Simulation summary

crystal; symmetry; functional; computed band gap [eV]
intermetallic Zr2Co2Cu; Immm, #71; r2SCAN; 0.0